compound; space group; theory; result
Heusler SnNi2Nb; -; r²SCAN; "unit cell volume 232.5 Å³; number of atoms in the cell 16"
Nb3HfTa4C4; No. 1; r²SCAN; unit cell volume (12 atoms) 170.3 Å³
CoCuBa2N2; No. 14; r²SCAN; "unit cell volume (36 atoms) 740.2 Å³; volume per atom 20.56 Å³"
AlCu4Sc5; No. 123; r²SCAN+D3(BJ)-ATM; "unit cell volume 172.1 Å³; number of atoms in the cell 10"